compound	symmetry	case	method	E_vac − EF [eV]
CaRuSn	-	(100)-oriented film, about 9 Å thick (on the ordered crystal's own axes), with Y for the outermost Ca	EV93	3.34
rhombohedral Ir3S8 (01-12) surface	R-3	terminated by a half-occupied layer of IrS2, with S beneath	r²SCAN	5.17
monoclinic Ni7Si8 (001) surface	P2/m	Si-terminated, with Ni, Ni, Si, Si and Ni beneath	r²SCAN	4.63
tetragonal CaCo2Si2 (100) surface	I4/mmm	7.7 Å film	HSEsol	4.06
orthorhombic HfZr2N (001) surface	Cmc21	Zr-terminated, with HfZr beneath	r²SCAN	4.40
tetragonal Mn3Al5 (101) surface	I4/mmm	Al-terminated, with Mn, Al and Mn beneath	r²SCAN	4.58
rhombohedral Li2SrAg2Sb2 (0001) surface	R-3m	-	r²SCAN	2.52
Li2IrCl6	R-3	sheet, 1 layer	vdW-DF	7.12